{"compound": "C10H9I3N2", "space_group": "P-1", "method": "r2SCAN+rVV10", "minimum C–H interatomic distance [angstrom]": 1.08, "minimum H–N interatomic distance [angstrom]": 1.10, "minimum C–N interatomic distance [angstrom]": 1.34, "smallest carbon–carbon separation d_min [angstrom]": 1.38, "smallest iodine–iodine separation d_min [angstrom]": 2.95}
{"compound": "La2Au3Al4Ge", "space_group": "P-4m2", "method": "r2SCAN meta-GGA", "minimum Au–Al interatomic distance [angstrom]": 2.50, "minimum Al–Ge interatomic distance [angstrom]": 2.62, "minimum La–Al interatomic distance [angstrom]": 3.37}
{"compound": "Y6SiP2Se3", "space_group": "C2/m", "method": "r2SCAN meta-GGA", "minimum Y–P interatomic distance [angstrom]": 2.79, "minimum Y–Si interatomic distance [angstrom]": 2.81, "minimum Y–Se interatomic distance [angstrom]": 2.94}
{"compound": "Ca2Zn5Ge3", "space_group": "P-4m2", "method": "r2SCAN meta-GGA", "minimum Zn–Ge interatomic distance [angstrom]": 2.47, "smallest zinc–zinc separation d_min [angstrom]": 2.54, "smallest germanium–germanium separation d_min [angstrom]": 2.60, "minimum Ca–Zn interatomic distance [angstrom]": 3.23}
{"compound": "Rb3PrNd2Te6", "space_group": "C2/m", "method": "r2SCAN+rVV10", "minimum Nd–Te interatomic distance [angstrom]": 3.19, "minimum Pr–Te interatomic distance [angstrom]": 3.21, "minimum Rb–Te interatomic distance [angstrom]": 3.62}
{"compound": "FeTaSe4", "space_group": "P2/m", "method": "r2SCAN+rVV10", "minimum Fe–Se interatomic distance [angstrom]": 2.52, "minimum Ta–Se interatomic distance [angstrom]": 2.56}
{"compound": "GaAsO4", "space_group": "I41md", "method": "r2SCAN meta-GGA", "minimum As–O interatomic distance [angstrom]": 1.77, "minimum Ga–O interatomic distance [angstrom]": 1.93}
{"compound": "Sr3RhIn3Ge2", "space_group": "P-62m", "method": "r2SCAN meta-GGA", "minimum Rh–In interatomic distance [angstrom]": 2.92, "minimum In–Ge interatomic distance [angstrom]": 2.94, "minimum Sr–Rh interatomic distance [angstrom]": 3.10}
{"compound": "Rb2Ag2MgBr6", "space_group": "C2/m", "method": "r2SCAN+rVV10", "minimum Ag–Br interatomic distance [angstrom]": 2.56, "minimum Mg–Br interatomic distance [angstrom]": 2.65, "minimum Rb–Br interatomic distance [angstrom]": 3.43}
{"compound": "LiPuSe2", "space_group": "R-3m", "method": "r2SCAN meta-GGA", "minimum Li–Se interatomic distance [angstrom]": 2.89, "minimum Pu–Se interatomic distance [angstrom]": 2.92}
{"compound": "Sr5As3H", "space_group": "P63/mcm", "method": "r2SCAN+rVV10", "minimum Sr–H interatomic distance [angstrom]": 2.84, "minimum Sr–As interatomic distance [angstrom]": 3.07}
{"compound": "Hf3Pd4Ge2Si2", "space_group": "Immm", "method": "r2SCAN meta-GGA", "minimum Pd–Ge interatomic distance [angstrom]": 2.46, "minimum Pd–Si interatomic distance [angstrom]": 2.47, "minimum Hf–Si interatomic distance [angstrom]": 2.82, "minimum Hf–Ge interatomic distance [angstrom]": 2.88}
{"compound": "GdBiO4", "space_group": "C2/c", "method": "r2SCAN meta-GGA", "minimum Bi–O interatomic distance [angstrom]": 2.03, "minimum Gd–O interatomic distance [angstrom]": 2.32}
{"compound": "Sr4Nb2O9", "space_group": "C2/c", "method": "r2SCAN meta-GGA", "minimum Nb–O interatomic distance [angstrom]": 1.86, "minimum Sr–O interatomic distance [angstrom]": 2.36}
{"compound": "Pd2RhGe", "space_group": "Fmmm", "method": "r2SCAN meta-GGA", "minimum Rh–Ge interatomic distance [angstrom]": 2.43, "minimum Pd–Ge interatomic distance [angstrom]": 2.49}
{"compound": "PaSeBr2", "space_group": "P21/m", "method": "r2SCAN+rVV10", "minimum Pa–Br interatomic distance [angstrom]": 2.68, "minimum Pa–Se interatomic distance [angstrom]": 2.86}